DFT results

MgCdHg2Se4 (I-42m), +0.8% uniaxial strain along [100] / PET-OMAD-S+D3(BJ) (machine-learned potential) / atomic volume: 27 Å³ per atom
tetragonal Al<sub>6</sub>P<sub>5</sub>As (P-4m2, tetragonal) / GGA-PBEsol / bulk elastic modulus: 84 GPa
hexagonal Pd<sub>6</sub>Sn<sub>2</sub>P (P-62m, hexagonal) / r²SCAN / E<sub>f</sub>: -0.5 eV/atom
rhombohedral CaZrO<sub>3</sub> (R-3, rhombohedral) / r²SCAN / ratio of bulk modulus to shear modulus: 2.19 / longitudinal acoustic velocity: 7.13 km s⁻¹ / transverse wave speed c<sub>T</sub>: 3.80 km s⁻¹ / Debye sound velocity v<sub>D</sub>: 4.24 km s⁻¹ / T<sub>Debye</sub>: 528 K / amorphous limit of the lattice thermal conductivity: 1.4 W/(m K)
tetragonal VFe<sub>4</sub> (I4/m, tetragonal) / r²SCAN / elastic stiffness C11: 281 GPa / elastic stiffness C12: 98.9 GPa / elastic stiffness C13: 120 GPa / elastic stiffness C33: 255 GPa / elastic stiffness C44: 104 GPa / elastic stiffness C66: 83.9 GPa
orthorhombic Rb<sub>2</sub>CoS<sub>2</sub> (Ibam, orthorhombic) / r2SCAN+rVV10 and HSE06 / frequency ω of the strongest infrared-active mode: 268 cm⁻¹ / intensity of the strongest IR band: 440 km/mol / IR intensity summed over all modes: 927 km/mol / highest polar longitudinal optical phonon frequency: 331 cm⁻¹
Y2CoAl4Ge2 (I4/mmm) / r²SCAN / superconducting critical temperature T<sub>c</sub> at μ* = 0.10: 0.00 K / superconducting critical temperature T<sub>c</sub> at μ* = 0.16: 0.00 K
tetragonal K<sub>5</sub>BrI<sub>4</sub> (I4/mmm, tetragonal) / GGA-PBEsol / softest optical mode frequency at q = 0 (negative if unstable): 18.81 cm⁻¹ / relative permittivity ε<sub>r</sub> (electronic contribution, averaged over directions): 2.886 / long-wavelength index of refraction (isotropic average): 1.699 / n<sub>e</sub> − n<sub>o</sub>: -0.003
trigonal KSrPuCl<sub>6</sub> (P-31c, trigonal) / r2SCAN+rVV10 / Pu atomic magnetic moment μ(Pu): 4.71 μB
rhombohedral CuGe<sub>3</sub>Si (R-3m, rhombohedral) / r2SCAN, with independent particles / 365 nm k value of the film: 2.20 / thin-film refractive index (n) at λ = 365 nm: 3.87
rhombohedral Sc<sub>2</sub>VMoC<sub>4</sub>(01-18) (R-3m, rhombohedral) / r²SCAN / electron work function: 4.0 eV
tetragonal Ta<sub>4</sub>N<sub>5</sub> (I4/m, tetragonal) / r²SCAN / net magnetic moment μ: 0.0 μB per atom
monoclinic Cs<sub>5</sub>K<sub>3</sub>S<sub>2</sub>Se<sub>2</sub> (Cm, monoclinic), +2.4% strain along [100], no Poisson relaxation / GGA-PBEsol / strain energy: 1.582 meV atom⁻¹ / uniaxial stress (tension positive): 0.492 GPa
tetragonal RbLa<sub>2</sub>CoO<sub>5</sub> (P4/mbm, tetragonal) / r2SCAN+U / in-plane (ab) hole effective mass: 7.7 m₀ / hole mass parallel to the c-axis: 2.9 m₀
CuZnAs2O7 (P21/c) / r2SCAN shifted to the HSE06 gap / direct absorption onset at α = 1 μm⁻¹: 4.32 eV / calculated absorption onset relative to the band gap: 0.10 eV / direct absorption onset at α = 10 μm⁻¹: 4.58 eV / α<sub>direct</sub> at λ = 589 nm: 0.00 per μm / ideal solar conversion efficiency of a 0.5 micron thick PV cell without phonon-assisted absorption: 0.0 %
BaSrGdSbO6 (P-1) / HSE / calculated electronic band gap: 5.6 eV